Computed values

When Pd$_7$Cu (space group Fm$\bar{3}$m) is calculated with PBEsol, the conventional cell volume is 454.4 Å³, the number of atoms in the cell is 32 and the volume per atom is 14.20 Å³.
We ran r2SCAN on Cd$_2$ZnTe$_3$ (space group C2) and found that its conventional cell volume (24 atoms) is 789.1 Å³.
We ran r2SCAN on TaCr$_2$Co$_5$ (space group Cmmm) and found that its conventional cell volume is 180.4 Å³ and its number of formula units Z is 2.
We ran PET-MAD-S 1.6 (machine-learned potential) on Ba$_2$GaTaO$_6$ (space group Fm$\bar{3}$m) and found that its conventional cell volume (Z = 4) is 524.6 Å³.